Simulation summary

Q: What does r²SCAN + SOC give for BaSrAs2 (P-62m) (remark: The undoped crystal's own electrons and holes change the coefficient by 10 μV/K or more up to 10¹⁸ per cm³ at 600 K and up to 10¹⁹ at 900 K, and the second set's often at heavier doping and lower temperature too. Those values, of which some even have their sign reversed, hang on the gap, and on giving electrons and holes the same relaxation time. r2SCAN usually makes a gap too narrow. HSE06 gives these bands a gap of 0.82 eV)?
A: The undoped carriers of each sign (300 K) is 6.7e+14 per cm³, the undoped carriers of each sign (600 K) is 3.7e+17 per cm³ and the undoped carriers of each sign (900 K) is 5e+18 per cm³.

Q: What does DFT (r2SCAN) give for Cu2Au6Zn (C2/m, No. 12)?
A: The mean interband ε2 from 800 to 2500 nm is 33.

Task: estimate the DFT (r2SCAN) result for Mg5InGa (P4/mmm, No. 123).
Answer: volume 22 Å³/atom

Q: What does r²SCAN+rVV10 give for C5H10N2O5 (C2/c)?
A: The mean electron mass is 5.00 m_e.

Q: What does DFT (r2SCAN) give for Sc6In2C (Fm-3m, No. 225)?
A: The shear modulus is 53.1 GPa, the Young's modulus is 129 GPa, the Poisson ratio is 0.22, the density is 4.53 g/cm³, the hydrostatic bulk modulus is 76.4 GPa and the universal anisotropy index is 0.47.

Q: What does DFT (r2SCAN) give for AuZn8Ga2 (C2/m, No. 12)?
A: The interband ε2 (0.5 eV) is 155, the interband ε2 (0.75 eV) is 117, the interband ε2 (1 eV) is 73, the interband ε2 (1.25 eV) is 56, the interband ε2 (1.5 eV) is 40 and the interband ε2 (2 eV) is 30.

Task: estimate the r²SCAN+rVV10 result for Cs2CeU2Se6 (C2/m, No. 12).
Answer: mean electron mass 1.60 m_e

Task: estimate the DFT (r2SCAN) result for PtV4S8 (P6_3/mmc, No. 194).
Answer: net moment 0.0 μB/atom

Q: What does r²SCAN+rVV10 with HSE06 band edges give for an interstitial hydrogen atom (H_i) in RbMgAsI6 (P312, No. 149)?
A: The emission width at 300 K (electron capture at charge 0) is 0.55 eV.

Q: What does DFT (r2SCAN) give for Fe5Si (Cmmm, No. 65)?
A: The states at the Fermi level is 0.63 per eV per atom.

Q: What does r²SCAN with the coupling to phonons give for Nb6MoB8C3 (P-3m1, No. 164)?
A: The Sommerfeld coefficient γ in r2SCAN is 23.14 mJ/(mol K²).

Task: estimate the hybrid DFT (HSE06) result for B4 MgSe (-3% biaxial strain in the (10-10) plane).
Answer: lattice constant c 6.609 Å, density 3.350 g/cm³, mean distance to the nearest neighbour 2.552 Å, shortest distance from Mg to its first shell of neighbours 2.552 Å, longest distance from Mg to its first shell of neighbours 2.568 Å and strain normal to the (10-10) plane 3.130 %
Measurements on unstrained MgSe (cubic) find a density of 4.2 g/cm³. Measurements on unstrained MgSe (hexagonal, P63mc) find a = 4.145, c = 6.723 Å.